{"compound": "SrSe2", "space_group": "I4/mmm", "method": "PBE+D3(BJ)", "volume of the conventional unit cell [Å³]": 170.7, "number of atoms in the cell": 6, "volume per atom [Å³]": 28.46}
{"compound": "Sr3SnS4", "space_group": "#221", "method": "MN15", "unit-cell volume [Å³]": 215.2, "number of atoms in the cell": 8, "volume per atom [Å³]": 26.90}
{"compound": "rock-salt SrO", "method": "PBEsol", "volume of the unit cell [Å³]": 135.2, "number of atoms in the cell": 8}
{"compound": "CoNi2InSb", "space_group": "#187", "method": "r2SCAN", "unit cell volume [Å³]": 76.46, "number of atoms in the cell": 5}
{"compound": "InTe", "space_group": "#160", "method": "r2SCAN+D3(BJ)", "cell volume (hexagonal axes, 12 atoms) [Å³]": 431.5}
{"compound": "CoSiN2", "space_group": "P63/mmc", "method": "PBEsol", "cell volume V (Z = 2) [Å³]": 74.93}
{"compound": "Mg3WO6", "space_group": "I4/mmm", "method": "r2SCAN+rVV10", "unit cell volume [Å³]": 418.8, "number of formula units Z": 4}
{"compound": "Mo3Al", "space_group": "#63", "method": "PBEsol", "unit cell volume (16 atoms) [Å³]": 241.2}
{"compound": "SnSe", "space_group": "#221", "method": "MS2", "volume of the conventional unit cell (Z = 1) [Å³]": 46.83, "volume per atom [Å³]": 23.42}
{"compound": "CeMo4O13", "space_group": "Cmm2", "method": "r2SCAN", "unit cell volume [Å³]": 457.6, "number of atoms in the cell": 36}
{"compound": "TiPdCoGa", "space_group": "#216", "method": "r2SCAN", "unit cell volume (16 atoms) [Å³]": 221.7}
{"compound": "Ge2Si5C", "space_group": "#82", "method": "LAK", "unit cell volume (16 atoms) [Å³]": 289.5, "volume per atom [Å³]": 18.10}